{"formula": "La₂Pd₄AgAl₃", "sg": "P4̄m2", "xc": "r²SCAN", "number of 4d electrons per silver atom in filled states": 9.8, "EF-referenced center of mass of the occupied Ag 4d partial DOS [eV]": -5.04, "number of 3p electrons per aluminum atom in filled states": 2.1, "EF-referenced center of mass of the occupied Al 3p partial DOS [eV]": -2.64}
{"formula": "KMo3S3", "sg": "P63/m", "xc": "r2SCAN+rVV10", "number of 3p electrons per potassium atom in filled states": 6.0, "EF-referenced center of mass of the occupied K 3p partial DOS [eV]": -14.99, "number of 4d electrons per molybdenum atom in filled states": 5.1, "EF-referenced center of mass of the occupied Mo 4d partial DOS [eV]": -3.42, "number of 3p electrons per sulfur atom in filled states": 4.7, "EF-referenced center of mass of the occupied S 3p partial DOS [eV]": -4.49}
{"formula": "Ca₃Ag₂Ga₉", "sg": "Immm", "xc": "r²SCAN", "number of 4d electrons per silver atom in filled states": 9.7, "EF-referenced center of mass of the occupied Ag 4d partial DOS [eV]": -5.58, "number of 4s electrons per gallium atom in filled states": 1.1, "EF-referenced center of mass of the occupied Ga 4s partial DOS [eV]": -6.76, "number of 4p electrons per gallium atom in filled states": 2.4, "EF-referenced center of mass of the occupied Ga 4p partial DOS [eV]": -3.32}
{"formula": "Tl₂MoOF₅", "sg": "I4mm", "xc": "r2SCAN+U+rVV10", "number of 6s electrons per thallium atom in filled states": 1.9, "occupied Tl 6s band centre relative to the VBM [eV]": -2.67, "number of 6p electrons per thallium atom in filled states": 0.4, "occupied Tl 6p band centre relative to the VBM [eV]": -4.12, "number of 4d electrons per molybdenum atom in filled states": 3.3, "occupied Mo 4d band centre relative to the VBM [eV]": -4.64}
{"formula": "Bi₂ZnZrO₆", "sg": "R3", "xc": "r²SCAN", "number of 4d electrons per zirconium atom in filled states": 1.8, "occupied Zr 4d band centre relative to the VBM [eV]": -3.25, "number of 2p electrons per oxygen atom in filled states": 5.0, "occupied O 2p band centre relative to the VBM [eV]": -2.38}
{"formula": "Ti₃W₃B₄", "sg": "Amm2", "xc": "r²SCAN", "number of 3d electrons per titanium atom in filled states": 2.9, "EF-referenced center of mass of the occupied Ti 3d partial DOS [eV]": -1.99, "number of 5d electrons per tungsten atom in filled states": 4.9, "EF-referenced center of mass of the occupied W 5d partial DOS [eV]": -3.09, "number of 2p electrons per boron atom in filled states": 2.6, "EF-referenced center of mass of the occupied B 2p partial DOS [eV]": -4.03}
{"formula": "C₄H₈N₂O₅", "sg": "Pnma", "xc": "r2SCAN+rVV10", "number of 2p electrons per carbon atom in filled states": 2.2, "occupied C 2p band centre relative to the VBM [eV]": -5.59, "number of 1s electrons per hydrogen atom in filled states": 0.5, "occupied H 1s band centre relative to the VBM [eV]": -6.13, "number of 2p electrons per oxygen atom in filled states": 4.8, "occupied O 2p band centre relative to the VBM [eV]": -2.85}
{"formula": "ScHf5Zr6", "sg": "Cmmm", "xc": "r²SCAN", "number of 3d electrons per scandium atom in filled states": 1.7, "EF-referenced center of mass of the occupied Sc 3d partial DOS [eV]": -1.20, "number of 5d electrons per hafnium atom in filled states": 3.0, "EF-referenced center of mass of the occupied Hf 5d partial DOS [eV]": -1.45, "number of 4d electrons per zirconium atom in filled states": 3.2, "EF-referenced center of mass of the occupied Zr 4d partial DOS [eV]": -1.40}
{"formula": "Cs₂YGaI₆", "sg": "Fm3̄m", "xc": "r2SCAN+rVV10", "number of 5p electrons per cesium atom in filled states": 6.0, "occupied Cs 5p band centre relative to the VBM [eV]": -8.31, "number of 4d electrons per yttrium atom in filled states": 1.8, "number of 4s electrons per gallium atom in filled states": 1.9, "occupied Ga 4s band centre relative to the VBM [eV]": -3.30, "number of 4p electrons per gallium atom in filled states": 1.2}
{"formula": "Mn₃Al₄", "sg": "C2/m", "xc": "r²SCAN", "number of 3d electrons per manganese atom in filled states": 5.7, "EF-referenced center of mass of the occupied Mn 3d partial DOS [eV]": -2.58, "number of 3p electrons per aluminum atom in filled states": 2.4, "EF-referenced center of mass of the occupied Al 3p partial DOS [eV]": -3.88}
{"formula": "Cs2KNpO5", "sg": "Immm", "xc": "r²SCAN", "number of 5p electrons per cesium atom in filled states": 5.9, "occupied Cs 5p band centre relative to the VBM [eV]": -7.65, "number of 3p electrons per potassium atom in filled states": 6.0, "occupied K 3p band centre relative to the VBM [eV]": -12.75, "number of 6d electrons per neptunium atom in filled states": 1.8, "occupied Np 6d band centre relative to the VBM [eV]": -3.14}
{"formula": "Pt₆InAs", "sg": "P4/mmm", "xc": "r²SCAN", "number of 5d electrons per platinum atom in filled states": 9.0, "EF-referenced center of mass of the occupied Pt 5d partial DOS [eV]": -3.45, "number of 5s electrons per indium atom in filled states": 1.2, "EF-referenced center of mass of the occupied In 5s partial DOS [eV]": -6.82, "number of 5p electrons per indium atom in filled states": 2.0, "EF-referenced center of mass of the occupied In 5p partial DOS [eV]": -5.16}